DFT results

Formula, Space group, Theory, Result
monoclinic DyPaS4, P2/m, r²SCAN+rVV10 shifted to the HSE06 gap, long-wavelength index of refraction 2.46; electronic dielectric constant 6.03; refractive index at 589 nm 2.65; zero-frequency electronic birefringence Δn(0) 0.292; Δn at 589 nm 0.353; energy at which direct absorption first reaches 1 per micrometre 2.71 eV
rhombohedral Rb3PaNp3S8, R-3m, r²SCAN+rVV10 shifted to the HSE06 gap, long-wavelength index of refraction 2.33; electronic dielectric constant 5.43; refractive index at 589 nm 2.75; zero-frequency electronic birefringence Δn(0) 0.402; Δn at 589 nm 0.909; energy at which direct absorption first reaches 1 per micrometre 1.62 eV
Rb3Y2US6, C2/m, r²SCAN+rVV10 shifted to the HSE06 gap, long-wavelength index of refraction 2.39; electronic dielectric constant 5.72; refractive index at 589 nm 2.01; zero-frequency electronic birefringence Δn(0) 0.339; Δn at 589 nm 0.127; energy at which direct absorption first reaches 1 per micrometre 1.02 eV
triclinic C6H8AgIN2, P-1, r²SCAN+rVV10 shifted to the HSE06 gap, long-wavelength index of refraction 1.87; electronic dielectric constant 3.50; refractive index at 589 nm 1.93; zero-frequency electronic birefringence Δn(0) 0.179; Δn at 589 nm 0.196; constringence 20